Computed values

CaFe₃(CO₃)₄ (space group R3)
functional: r2SCAN+U shifted to the HSE06 gap
onset of direct absorption at 1 per μm: 3.85 eV
calculated onset above band gap: 0.05 eV
onset of direct absorption at 10 per μm: 6.17 eV
direct absorption at 589 nm: 0.00 per μm
efficiency of an ideal solar cell 0.5 μm thick by direct absorption: 0.2 %

Sc₂AuGe₂ (space group P4/mbm)
functional: r2SCAN meta-GGA
reflectance (450 nm): 50 %
reflectance (550 nm): 48 %
reflectance (633 nm): 52 %
reflectance (650 nm): 51 %

TaCo₂As₂ (space group P-3m1)
functional: DFT (PBEsol)
elastic constant C33: 275.9 GPa
elastic constant C44: 67.05 GPa
Poisson's ratio (Hill average): 0.354
longitudinal speed of sound in a polycrystal: 5.178 km/s
transverse speed of sound in a polycrystal: 2.459 km/s
elastic Debye temperature: 338.0 K

AuSnInSe3 (space group Cmcm)
functional: DFT (PBEsol)
volume: 24.9 Å³ per atom

Ti₃SiC₂ (space group P6₃/mmc)
functional: r2SCAN meta-GGA
phonon-limited resistivity at 300 K along the best direction in r2SCAN, with any correction for spin-orbit coupling: 17.21 μΩ cm

Ti₂V₂O₇ (space group P1)
functional: r2SCAN+U
elastic constant (C24): -5.3 GPa
elastic constant (C25): 1.3 GPa
elastic constant (C26): 25.3 GPa
elastic constant (C34): -17.0 GPa
elastic constant (C35): 10.7 GPa
elastic constant (C36): 32.2 GPa

TlSnS₃ (space group P-1)
functional: r2SCAN+rVV10
energy above hull: 30 meV/atom
cohesive energy: 3.45 eV/atom
density: 5.36 g/cm³
formation energy with spin-orbit coupling: -0.402 eV/atom

Cs₂ThCl₄IBr (space group Cm)
functional: r2SCAN meta-GGA
remark: doubtful
hole mass (harmonic mean over directions): 5.058 m_e